DFT results

* C16H8F4N2S2 (space group P21/c), Cl on F's site, site 4e at 0.17 0.05 0.11, in equilibrium with the phases into which the crystal would decompose: r²SCAN+rVV10 with HSE06 band edges formation energy with Fermi level at valence band top (charge 0) 0.26 eV
* ZnRhF5 (space group C2/c), S on F's site, site 4e at 0 0.12 0.25, in the growth that favours it most: r²SCAN with HSE06 band edges formation energy with Fermi level at valence band top (charge +1) -0.18 eV, formation energy with Fermi level at valence band top (charge 0) 0.90 eV, formation energy with Fermi level at valence band top (charge -1) 3.05 eV
* Al2TeSe2 (space group I4_1md, #109), tellurium self-interstitial (Te_i), defect formation energy minimized over growth conditions: r²SCAN+rVV10 with HSE06 band edges formation energy with Fermi level at valence band top (charge +3) 0.69 eV, formation energy with Fermi level at valence band top (charge +2) 0.36 eV, formation energy with Fermi level at valence band top (charge 0) 1.14 eV, formation energy with Fermi level at valence band top (charge -1) 3.63 eV, formation energy with Fermi level at valence band top (charge -2) 6.51 eV
* AgGaSiSe4 (space group I-4), Si vacancy, in the growth that favours it most: r²SCAN+rVV10 with HSE06 band edges (remark: further charges may be stable) formation energy with Fermi level at valence band top (charge +3) 1.47 eV, formation energy with Fermi level at valence band top (charge +2) 0.78 eV, formation energy with Fermi level at valence band top (charge +1) 1.54 eV, formation energy with Fermi level at valence band top (charge 0) 2.33 eV, formation energy with Fermi level at valence band top (charge -1) 3.54 eV, formation energy with Fermi level at valence band top (charge -2) 5.12 eV
* BaSi4O9 (space group P-6c2, #188), vacant silicon site (Va_Si), 6k position, fractional coordinates 0.45, 0.03, 0.25, growth optimized for forming this defect: r²SCAN with HSE06 band edges formation energy with Fermi level at valence band top (charge +2) 3.12 eV, formation energy with Fermi level at valence band top (charge +1) 4.29 eV, formation energy with Fermi level at valence band top (charge 0) 5.61 eV, formation energy with Fermi level at valence band top (charge -1) 7.81 eV, formation energy with Fermi level at valence band top (charge -2) 10.84 eV, formation energy with Fermi level at valence band top (charge -3) 14.54 eV
* Li5La5Si4N12 (space group P-4b2, #117), substitutional carbon on the nitrogen site (C_N), Wyckoff site 4g, x = 0.21, y = 0.71, z = 0, growth conditions minimizing the defect's E_form: r²SCAN with HSE06 band edges formation energy with Fermi level at valence band top (charge 0) 1.85 eV, formation energy with Fermi level at valence band top (charge -1) 3.38 eV
* La3CuGeS7 (space group P6_3, #173), germanium-on-lanthanum antisite defect (Ge_La), defect formation energy minimized over growth conditions: r²SCAN with HSE06 band edges formation energy with Fermi level at valence band top (charge +1) 1.23 eV, formation energy with Fermi level at valence band top (charge 0) 1.71 eV, formation energy with Fermi level at valence band top (charge -1) 2.36 eV
* Ba2SrTeO6 (space group R-3, #148), substitutional nitrogen on the oxygen site (N_O), defect formation energy minimized over growth conditions: r²SCAN with HSE06 band edges (remark: further charges may be stable) formation energy with Fermi level at valence band top (charge +1) 2.20 eV, formation energy with Fermi level at valence band top (charge 0) 3.67 eV, formation energy with Fermi level at valence band top (charge -1) 6.12 eV